DFT results

At the r2SCAN with HSE06 band edges level, the Ba_Cs defect in Mo2ScCsO8 (#164) (growth conditions most conducive to defect formation) (remark: further charges may be stable) shows a formation energy with Fermi level at valence band top (charge +1) of -2.68 eV and a formation energy with Fermi level at valence band top (charge 0) of 1.21 eV.
According to r2SCAN+rVV10 with HSE06 band edges, the H_i defect in InCdSbTe (#160) (growth conditions most conducive to defect formation) has a formation energy with Fermi level at valence band top (charge +1) of 1.05 eV, a formation energy with Fermi level at valence band top (charge 0) of 1.86 eV and a formation energy with Fermi level at valence band top (charge -1) of 2.83 eV.